Simulation summary

Rb3Co2O5 in Cm
functional: r2SCAN+U
density: 4.20 g/cm^3
energy above the convex hull of competing phases: 25 meV per atom

1T-tin diselenide
functional: HSE06@PBE
calculated smallest direct gap: 1.810 eV
experimental value: smallest direct gap = 1.62 eV (CdI2 type (C6), direct transition, optical absorption)